At the Meep, on r2SCAN level, NbTe2 (niobium(IV) telluride) in P63mc, #186 (gap: HSE06, wavelength: 365, period: 100, width: 30, height: 300) shows a TM transmittance of the wire grid at 365 nm of 35 %.